Simulation summary

We ran DFT (r2SCAN) on Ti3VGa2N2 (space group P3m1, trigonal) and found that its free-carrier plasma frequency is 2.57 eV, its root-mean-square Fermi velocity is 2.88 ×10⁵ m/s, its resistivity–mean free path product (ρλ) is 23.3 ×10⁻¹⁶ Ω m², its plasma frequency along the direction where it is lowest is 1.42 eV, its maximum plasma energy ħω_p is 2.98 eV and its resistivity scaling figure of merit ρλ for the best axis is 18.2 ×10⁻¹⁶ Ω m².
We ran DFT (r2SCAN) on Ta4Ir5In (space group Pmmm, orthorhombic) and found that its free-carrier plasma frequency is 5.27 eV, its root-mean-square Fermi velocity is 4.93 ×10⁵ m/s, its resistivity–mean free path product (ρλ) is 9.62 ×10⁻¹⁶ Ω m², its plasma frequency along the direction where it is lowest is 2.61 eV, its maximum plasma energy ħω_p is 6.63 eV and its resistivity scaling figure of merit ρλ for the best axis is 6.07 ×10⁻¹⁶ Ω m².
We ran DFT (r2SCAN) on La4Pd12Sn (space group Im-3m, cubic) and found that its free-carrier plasma frequency is 3.15 eV, its root-mean-square Fermi velocity is 4.93 ×10⁵ m/s and its resistivity–mean free path product (ρλ) is 26.9 ×10⁻¹⁶ Ω m².
We ran DFT (r2SCAN) on HfZr2Ni4Si4 (space group Immm) and found that its free-carrier plasma frequency is 1.99 eV, its root-mean-square Fermi velocity is 2.94 ×10⁵ m/s, its resistivity–mean free path product (ρλ) is 45.9 ×10⁻¹⁶ Ω m², its plasma frequency along the direction where it is lowest is 1.26 eV, its maximum plasma energy ħω_p is 2.37 eV and its resistivity scaling figure of merit ρλ for the best axis is 35.7 ×10⁻¹⁶ Ω m².
When Y2Zn12Al5 (space group R-3m) is calculated with DFT (r2SCAN), the free-carrier plasma frequency is 4.02 eV, the root-mean-square Fermi velocity is 5.55 ×10⁵ m/s, the resistivity–mean free path product (ρλ) is 18.5 ×10⁻¹⁶ Ω m², the plasma frequency along the direction where it is lowest is 3.94 eV, the maximum plasma energy ħω_p is 4.18 eV and the resistivity scaling figure of merit ρλ for the best axis is 17.1 ×10⁻¹⁶ Ω m².
When RhAs4 (space group P21/c) is calculated with DFT (r2SCAN), the free-carrier plasma frequency is 3.51 eV, the root-mean-square Fermi velocity is 6.88 ×10⁵ m/s, the resistivity–mean free path product (ρλ) is 29.2 ×10⁻¹⁶ Ω m², the plasma frequency along the direction where it is lowest is 1.63 eV, the maximum plasma energy ħω_p is 4.20 eV and the resistivity scaling figure of merit ρλ for the best axis is 20.9 ×10⁻¹⁶ Ω m².